Tl2SrZrSe4 in P2/m was studied in r2SCAN+rVV10, where its field gradient Vzz (Sr) equals -2.99 ×10²¹ V/m², its field gradient's asymmetry (Sr) equals 0.67, its quadrupole coupling size (Sr) equals 22.1 MHz, its highest NQR line (Sr) equals 3.54 MHz, its field gradient Vzz (Zr) equals -7.10 ×10²¹ V/m² and its field gradient's asymmetry (Zr) equals 0.22.
Within DFT (r2SCAN), V4Co5Sb5 (vanadium cobalt antimonide) in I-4 is found to have a hole mass (in the ab plane) of 4.4 m_e and a hole mass (along c) of 1.6 m_e.
Within DFT (r2SCAN), the Zr-Ni-Ag compound Zr4NiAg in P4/mcc is found to have a colour CIELAB (L*) of 81, a colour CIELAB (a*) of 4, a colour CIELAB (b*) of 5 and a colour CIELAB (C*) of 7.
Within DFT (r2SCAN), Li2BaCaP2 in P-3m1 is found to have an energy above hull of 5 meV/atom, a cohesive energy of 3.49 eV/atom and a density of 3.17 g/cm³.
Within DFT (r2SCAN), the LiCaLaTeO6 (10-2) surface in Pc is found to have a surface energy of 0.99 J/m².
Within DFT (r2SCAN), KSn(SO4)F in P-1 is found to have an electron Frohlich coupling of 6.25, a hole Frohlich coupling of 6.54 and a mean longitudinal polar phonon of 38 meV.
the Ta-Nb-Mo-W compound Ta2Nb4Mo5W in Cm was studied in DFT (r2SCAN), where its mean distance from Mo to its 8 nearest neighbours equals 2.787 Å and its mean distance from W to its 8 nearest neighbours equals 2.792 Å.
Within DFT (r2SCAN), the Ti-Pt compound Ti5Pt3 in P6_3/mcm is found to have a states at the Fermi level per eV per atom of its element (Ti 3d) of 0.72 and a states at the Fermi level per eV per atom of its element (Pt 5d) of 0.12.
RbLiHfS3 (rubidium lithium hafnium sulfide) in Cmcm (for T = 300 K) was studied in DFT (r2SCAN), where its median speed (heat carriers along the worst direction) equals 1.6 km/s and its median lifetime (heat carriers along the worst direction) equals 24 ps.
Within DFT (r2SCAN), KNaCuF6 (potassium sodium copper fluoride) in P312 is found to have a field gradient Vzz (F) of 26.7 ×10²¹ V/m² and a field gradient's asymmetry (F) of 0.06.
Within hybrid DFT (HSE06), BaO in F-43m is found to have a calculated band gap of 3.58 eV. In experiments on BaO (phase not stated), the band gap is 3.8 eV (123 to 303 K).
Within DFT (r2SCAN), the Y-Sc-Cu compound Y3Sc2Cu3 in Immm is found to have a plasma energy of 3.4 eV, a root mean square Fermi speed of 0.34 ×10⁶ m/s, a coupling weighted logarithmic mean phonon energy of 13 meV, a coupling weighted root mean square phonon energy of 16 meV, a lambda times mean square phonon energy of 140 meV² and a phonon energy below which half of lambda lies of 14 meV.